Simulation summary

[r²SCAN] Rh2Pt6Zn (space group No. 12): distance between the nearest platinum and zinc atoms = 2.68 Å, Pt–Pt nearest-neighbor distance = 2.71 Å, distance between the nearest rhodium and platinum atoms = 2.71 Å